Computed values

According to DFT-LDA, Mg2ZnS3 (space group I-4m2) has a cell volume (12 atoms) of 253.4 Å³.

At the GGA-PBEsol level, HgF₂ (space group P4₂/mnm, tetragonal) (remark: doubtful) shows a cell volume of 102.4 Å³, a number of formula units Z of 2 and a volume per atom of 17.06 Å³.

According to r2SCAN+rVV10, C₁₃H₁₀BrN₃O (space group P1̄, triclinic) has a cell volume (Z = 2) of 562.8 Å³.

According to HISS, CuVO3 (space group Cmcm) has a cell volume (20 atoms) of 283.6 Å³ and a volume per atom of 14.18 Å³.

At the r²SCAN level, Ti₃O₅ (space group C2/m, monoclinic) shows a cell volume (32 atoms) of 346.9 Å³ and a volume per atom of 10.84 Å³.

According to DFT-LDA, SrCaAg4 (space group Cm) has a cell volume of 269.0 Å³, a number of atoms in the cell of 12 and a volume per atom of 22.42 Å³.

According to BLYP, Nb₂O₅ (space group Pbam, orthorhombic) has a cell volume (Z = 2) of 253.6 Å³ and a volume per atom of 18.11 Å³.

According to r2SCAN+D4, AsTe₂ (space group C2/m, monoclinic) has a cell volume of 356.9 Å³ and a number of atoms in the cell of 12.

According to r²SCAN, Al2TeO6 (space group P42/mnm) has a cell volume of 173.2 Å³ and a number of atoms in the cell of 18.

At the r2SCAN0 level, KYbSiS4 (space group P21) shows a cell volume of 339.9 Å³ and a number of atoms in the cell of 14.

At the GGA-PBEsol level, LiCr₃O₈ (space group Pnnm, orthorhombic) (remark: not the ground state) shows a cell volume of 277.1 Å³ and a number of formula units Z of 2.

At the r²SCAN level, Heusler Ni₂CuSn shows a cell volume of 207.0 Å³, a number of atoms in the cell of 16 and a volume per atom of 12.94 Å³.

According to GAM, Cu₂HgSiSe₃S (space group Cm, monoclinic) has a cell volume (Z = 2) of 380.5 Å³ and a volume per atom of 23.78 Å³.

At the r²SCAN level, Eu₃Cu₂P₂N (space group R3̄m, rhombohedral) shows a cell volume (hexagonal axes) of 450.0 Å³ and a number of atoms in the cell of 24.

At the optB86b-vdW level, CuSiN2 (space group P-6m2) shows a cell volume of 43.34 Å³ and a number of atoms in the cell of 4.

At the SevenNet-0 (machine-learned potential) level, In₃GaSb₄ (space group Pm3̄m, cubic) shows a cell volume of 223.6 Å³ and a number of formula units Z of 1.

At the MACE-MPA-0 (machine-learned potential) level, LaIrSiP (space group P4/nmm, tetragonal) shows a cell volume of 159.9 Å³ and a number of formula units Z of 2.

According to PBE+D3(BJ), NbSn₂S₅Se (space group P3m1, trigonal) has a cell volume (9 atoms) of 194.0 Å³.

At the GGA-PBE level, GdHSe (space group P6̄m2, hexagonal) shows a cell volume of 51.81 Å³ and a number of formula units Z of 1.

At the r²SCAN level, TiAgAl₂ (space group I4̄m2, tetragonal) shows a cell volume of 129.7 Å³, a number of atoms in the cell of 8 and a volume per atom of 16.21 Å³.

At the r2SCAN+rVV10 level, ZrNiCuAl (space group P3̄m1, trigonal) shows a cell volume of 118.1 Å³, a number of atoms in the cell of 8 and a volume per atom of 14.76 Å³.

At the r²SCAN level, CuCdAlTe₃ (space group Cm, monoclinic) shows a cell volume of 357.1 Å³ and a number of formula units Z of 2.

At the r²SCAN level, Tl₂CuAsO₄ (space group P2₁, monoclinic) shows a cell volume (Z = 2) of 282.9 Å³.

At the GGA-PBE level, sulvanite-type Cu₃VSe₄ shows a cell volume of 170.8 Å³ and a number of atoms in the cell of 8.